DFT results

Calculations on Mg7CdAl16Ge8N32 [I-42m] with r2SCANh yield a theoretical band gap of 4.44 eV.
Calculations on the strontium gallium nitride Sr₃Ga₂N₄ [Pnna] with HSE06 yield a theoretical band gap of 2.76 eV.
Calculations on TiMnPt2 [I4/mmm] with HSE12s yield a theoretical band gap of 0.00 eV.
With HSE12, we obtain for AuZn intermetallic [P2₁3] a theoretical band gap of 0.00 eV. In experiments on AuZn (CsCl type, Pm-3m), the band gap is 0 eV (a metal, no gap).
With revTPSS, we obtain for Ti2ZrGeO8 [I-42m] a theoretical band gap of 2.84 eV.
With HSE06, we obtain for the rubidium aluminum sulfide Rb₄Al₂S₅ [Pna2₁] a theoretical band gap of 4.26 eV.
Calculations on K₄H₂ClBr [P2/m] (pressurized to 6 GPa) with evGW0@r2SCAN yield a theoretical band gap of 7.51 eV.
Calculations on Sc5Co4Cu [P4/mmm] with LDA yield a theoretical band gap of 0.00 eV.
Calculations on Zn₂Ni₃SbO₈ [R-3m] with HSE06 yield a theoretical band gap of 0.00 eV.
Calculations on the ytterbium zinc arsenide YbZn₂As₂ [P-3m1] with HSE06 yield a theoretical band gap of 0.66 eV.
Calculations on the zirconium palladium phosphide ZrPd₂P₂ [P-3m1] with HISS yield a theoretical band gap of 0.00 eV.
Calculations on ordered Mg₀.₂₅Cd₀.₅Hg₀.₂₅S [Pm] with RS-DDH yield a theoretical band gap of 2.39 eV.
With HSE06, we obtain for LiUSiO₅ [C2/c] a theoretical band gap of 3.99 eV.
With HSE06+D3(BJ), we obtain for C12H12S4 [P21/c] (at 2 GPa) a theoretical band gap of 2.14 eV.
With HSE06, we obtain for C₁₈H₁₆BrFO₂ [P1] a theoretical band gap of 4.86 eV.
Calculations on C₁₆H₁₂N₂O₂ [P2₁/c] with HSE06 yield a theoretical band gap of 2.69 eV.
Calculations on the barium strontium niobium oxide Ba₃SrNb₂O₉ [P6₃/m] with an optimally tuned hybrid with spin-orbit coupling yield a theoretical band gap of 5.92 eV.
Calculations on the rubidium manganese chromium chloride Rb₃MnCr₂Cl₉ [P-3m1] with HSE06 yield a theoretical band gap of 1.45 eV.
Calculations on C₄H₈I₄Sn [P-42₁c] (ε_biax = +1.5% in the (110) plane) with DD-r2SCANH yield a theoretical band gap of 5.65 eV.
With HSE06, we obtain for platinum disulphide (PtS₂) [Pnma] a theoretical band gap of 1.11 eV. Experimentally, PtS2 (P-3m1) has a band gap of 0.95 eV.
With r2SCAN, we obtain for Na3InI2Cl4 [P-1] (+1% biaxial strain in the (001) plane) a theoretical band gap of 2.51 eV.
With HSE06, we obtain for the sodium thallium neptunium chloride NaTl₂NpCl₈ [P2/m] a theoretical band gap of 0.29 eV.
With HSE06, we obtain for CoAg₂Cu₂ intermetallic [I4/mmm] (ε_biax = -1% in the (001) plane) a theoretical band gap of 0.00 eV.
With HSE06, we obtain for K₂IF₇ [C2/c] a theoretical band gap of 4.97 eV.